First-principles data

With HSE06, we obtain for a nitrogen interstitial in Zr₁₈.₁₈Al₁₈.₁₈O₆₃.₆₄ glass (mean over sites) (remark: this method missed its lab check; a learned potential made the glass) a vertical level above valence band (charge -2 to -1) of 0.64 eV, a vertical level below conduction band (charge -2 to -1) of 4.58 eV, a vertical level above valence band (charge -2 to -3) of 4.27 eV, a vertical level below conduction band (charge -2 to -3) of 1.00 eV, a vertical level above valence band (charge -3 to -2) of 1.45 eV and a vertical level below conduction band (charge -3 to -2) of 3.82 eV.